La₄MgZn₃ [Pmmm, no. 47] was studied in DFT-r2SCAN, where its shear modulus equals 24.3 GPa, its elastic modulus (E) equals 61.7 GPa, its Poisson's ratio σ equals 0.27, its mass density equals 5.85 g/cc, its bulk modulus equals 44.5 GPa and its AU equals 1.2.
As measured, GaAs0.25Sb0.75 (alloy) has an electronic permittivity of 12.1 (film, 77 K, spectral thermal emittance). Ga4Sb3As [I-42m] was studied in DFT-r2SCAN, where its rate of change of band-gap energy with temperature at room temperature equals -0.33 meV/K, its zero-point renormalization of the band gap equals -45 meV, its Eg(300 K) − Eg(static lattice) equals -112 meV, its Eg(300 K) − Eg(0 K) equals -67 meV and its average high-frequency dielectric constant ε∞ equals 14.50.
Within DFT-r2SCAN, LaYIr₄Si₄ [P4/mmm, no. 123] is found to have a computed band gap including spin-orbit coupling of 0.00 eV.
Within r²SCAN+rVV10, NiThI [C2/m] is found to have a mean Bader effective charge QB of Ni of -1.03 e, a mean Bader effective charge QB of Th of 1.69 e and a mean Bader effective charge QB of I of -0.66 e.
MgHg₃S₄ [P3m1, no. 156] (+6.75% shear strain between [1-100] and [0001]) was studied in DFT-r2SCAN, where its lowest zone-center optical phonon frequency (negative if imaginary) equals 19.83 1/cm.
a (20-23)-oriented CrTc₂C₂ surface [P6₃/mmc, no. 194] (no spin) was studied in DFT-PBEsol, where its surface energy σ equals 3.55 J/m2.
Within r²SCAN+rVV10, the (22-1) surface of HgZn2Se3 [Cc] is found to have a surface energy σ of 0.56 J/m2.
Within DFT-HSE06, Ga₃AlP₃Sb [R3m, no. 160] is found to have a frequency of the highest optical mode at Γ in the computed cell of 408.4 1/cm.
Substitutional aluminum on the carbon site (AlC) in Ba₃RhC₃N₃ [P6₃/m, no. 176] (1 in 12) was studied in DFT-PBEsol (remark: doubtful: the moment doesn't fit the electron count, so bands are partly filled on this k-mesh), where its M_tot per cell equals 0.602 Bohr magnetons and its largest local spin magnetic moment μ_spin equals 0.015 Bohr magnetons.
Within DFT-HSE06, Fr₃YLu₂S₆ [C2/m, no. 12] (remark: doubtful) is found to have a CBM effective mass of 0.43 m_0.
Within DFT-r2SCAN, Zr₂N₂Se [P6₃/mmc, no. 194] is found to have a Zr-projected ⟨ωph⟩ of 208 1/cm, a N-projected ⟨ωph⟩ of 518 1/cm and a Se-projected ⟨ωph⟩ of 160 1/cm.
TlAuH₂F₈ [P-1, no. 2] was studied in r²SCAN+rVV10, where its E above hull equals 56 meV atom⁻¹, its E_coh equals 3.08 eV atom⁻¹, its mass density equals 6.85 g/cc and its formation energy E_f calculated with spin–orbit coupling (SOC) equals -1.582 eV atom⁻¹.